First-principles data

[r2SCAN+U] NiSbO3F (Cc): cell volume V (Z = 4) = 270.0 Å³
[HISS] In3Ga2As5 (Imm2): cell volume = 511.7 Å³, number of atoms in the cell = 20
[DFT-PBEsol] Ta3Cu (P4/mmm): volume of the conventional unit cell = 64.70 Å³, number of atoms in the cell = 4
[DFT-PBE] A15 V3Pd: unit cell volume = 111.4 Å³, number of formula units Z = 2, volume per atom = 13.93 Å³